Simulation summary

Rh₄FeZrMg₂ (#123) by PBEsol → volume of the conventional unit cell 118.3 Å³, number of formula units Z 1, volume per atom 14.79 Å³
α-Mg3Bi2 (P-3m1) by PBE → unit cell volume (Z = 1) 143.7 Å³, volume per atom 28.73 Å³
rock-salt SnTe (Fm-3m) by PBE → unit cell volume 261.8 Å³, number of atoms in the cell 8
Er₃Si₅ (#189) by r2SCAN → unit cell volume 151.4 Å³, number of atoms in the cell 8
MoRu (#166) by SevenNet-l3i5 (machine-learned potential) → volume of the unit cell (hexagonal axes, Z = 3) 89.58 Å³, volume per atom 14.93 Å³
ScMnZn4 (F-43m) by r2SCAN → unit cell volume 368.2 Å³, number of atoms in the cell 24, volume per atom 15.34 Å³
InCuPdRh (#216) by r2SCAN → volume of the unit cell (Z = 4) 238.2 Å³
TiMoCSn (#25) by SevenNet-l3i5 (machine-learned potential) → cell volume (Z = 1) 71.01 Å³